First-principles data

| Formula | Space group | System | Functional | Substitution energy E_sub [eV] |
|---|---|---|---|---|
| HfSnS3Se | P-1, triclinic | bromine atom occupying a selenium lattice site, 1 out of 4 | optB88-vdW | -0.27 |
| Z-phase NbCrN | - | hafnium atom occupying a niobium lattice site, 1 out of 8 | PET-MAD-S 1.6 (machine-learned potential) | -1.16 |